DFT results

r²SCAN+D4 run on Al(OH)3·H2O in Pc finished: volume of the conventional unit cell (20 atoms) = 129.8 Å³
r2SCAN run on VMoB4 in P6/mmm finished: volume of the conventional unit cell (6 atoms) = 49.38 Å³
SevenNet-0 (machine-learned potential) run on Lu2Zr2Ag in I4/mmm (remark: doubtful: it relaxed to a cell whose proportions differ from the given one's by over 8%) finished: volume of the conventional unit cell (10 atoms) = 247.7 Å³
LDA run on VIrCoNi in Pmmm finished: volume of the conventional unit cell = 45.70 Å³, number of formula units Z = 1